intermetallic ThMg3Rh4 (space group R-3m) / r²SCAN / E above hull 0.0 meV atom⁻¹ / cohesive energy per atom 4.78 eV/atom / total density of states (TDOS) at E_F 0.30 per eV per atom / bare electronic specific heat coefficient γ 5.68 mJ/(mol K²) / theoretical density 8.87 g cm⁻³ / ΔH_f (incl. SOC) -0.680 eV/atom
intermetallic Rh2TaGa (space group I4/mmm) / r²SCAN / E above hull 0.0 meV atom⁻¹ / cohesive energy per atom 6.14 eV/atom / total density of states (TDOS) at E_F 0.28 per eV per atom / bare electronic specific heat coefficient γ 2.68 mJ/(mol K²) / theoretical density 12.92 g cm⁻³ / ΔH_f (incl. SOC) -0.719 eV/atom